First-principles data

Within r²SCAN, Ti2Al (Cmcm) is found to have an unscreened plasma frequency of 2.05 eV, a Fermi velocity vF (rms) of 2.14 ×10⁵ m/s, a ρλ of 27.5 ×10⁻¹⁶ Ω m², a lowest plasma frequency ωp of 1.79 eV, a ħω_p (max) of 2.35 eV and a ρλ product along the best axis of 22.1 ×10⁻¹⁶ Ω m². Within r²SCAN, Au2CuGa (P4/mmm) is found to have an unscreened plasma frequency of 7.99 eV, a Fermi velocity vF (rms) of 11.8 ×10⁵ m/s, a ρλ of 9.27 ×10⁻¹⁶ Ω m², a lowest plasma frequency ωp of 7.58 eV, a ħω_p (max) of 8.18 eV and a ρλ product along the best axis of 8.92 ×10⁻¹⁶ Ω m². TaMoPt6 (Pmm2) was studied in r²SCAN, where its unscreened plasma frequency equals 3.28 eV, its Fermi velocity vF (rms) equals 3.51 ×10⁵ m/s, its ρλ equals 17.9 ×10⁻¹⁶ Ω m², its lowest plasma frequency ωp equals 1.90 eV, its ħω_p (max) equals 4.31 eV and its ρλ product along the best axis equals 10.8 ×10⁻¹⁶ Ω m². Ru5Rh3 (Pmm2) was studied in r²SCAN, where its unscreened plasma frequency equals 6.58 eV, its Fermi velocity vF (rms) equals 4.93 ×10⁵ m/s, its ρλ equals 6.02 ×10⁻¹⁶ Ω m², its lowest plasma frequency ωp equals 5.83 eV, its ħω_p (max) equals 7.40 eV and its ρλ product along the best axis equals 4.88 ×10⁻¹⁶ Ω m².